crystal & space group & theory & density of states at the Fermi level [per eV per atom] \\
\hline
La$_6$Sn$_2$SbTe$_3$ & C2/m & r²SCAN+rVV10 & 0.24 \\